Rb2BrI (space group P4/mmm) | PET-OMAD-S (machine-learned potential) | conventional cell volume: 178.6 Å³ | number of formula units Z: 1
BaBe(BF4)F3 (space group P21) | r2SCAN | unit cell volume: 261.2 Å³ | number of formula units Z: 2 | volume per atom: 13.06 Å³